Calculated properties

lithium trihydrogen selenite (Pc) / PBEsol / cell volume V (Z = 2): 254.6 Å³
Ge₂SbScSe₅ (P3m1) / rev-vdW-DF2 / cell volume V (Z = 1): 217.1 Å³
tungsten disilicide (Fddd) / SevenNet-l3i5 (machine-learned potential) (remark: doubtful: it relaxed to a cell whose proportions differ from the given one's by over 8%) / cell volume V (Z = 8): 332.9 Å³ / volume per atom: 13.87 Å³
AlGa₂Mo₃Sb₃ (Fmm2) / PET-OMAD-S (machine-learned potential) / unit cell volume: 607.8 Å³ / number of atoms in the cell: 36
CrRu₂ (Pnma) / MACE-MPA-0 (machine-learned potential) / cell volume (12 atoms): 159.9 Å³ / volume per atom: 13.32 Å³
PtNiTe2 (R3m) / optB88-vdW / volume of the unit cell (hexagonal axes, 12 atoms): 265.3 Å³
Pb₂Se₃Zn (P3̄m1) / LDA / volume of the conventional unit cell (Z = 1): 142.8 Å³
1T-NbSe2 (P-3m1) / PBE+D3(BJ) / cell volume V: 62.22 Å³ / number of atoms in the cell: 3
germanium diselenide (P3₁21) / PET-MAD-S 1.6 (machine-learned potential) / unit cell volume (Z = 3): 245.8 Å³
Eu6OsO12 (R-3) / r²SCAN / unit-cell volume (hexagonal axes): 814.0 Å³ / number of atoms in the cell: 57 / volume per atom: 14.28 Å³
AgAl₉NbW (Fmm2) / PET-OMAD-S (machine-learned potential) / cell volume V: 752.5 Å³ / number of atoms in the cell: 48 / volume per atom: 15.68 Å³
BiNa₂ (Immm) / r2SCAN+rVV10 / cell volume V: 175.9 Å³ / number of atoms in the cell: 6